First-principles data

When Cl at the O position in CoBO₃ [R3̄c] is calculated with r²SCAN with HSE06 band edges, the emission width at 300 K (hole capture at charge 0) is 0.27 eV.

We ran r2SCAN on Ba₃Au₃In [C2/m] and found that its calculated band gap is 0.00 eV.

We ran r²SCAN+rVV10 on Ag₄InSn₂Sb [Pmm2] and found that its volume is 21.6 Å³ per atom.

We ran r2SCAN on the (110) surface of Ce3AlC [Pm-3m] (ending in CeAlC over 2 Ce) and found that its work function is 2.82 eV.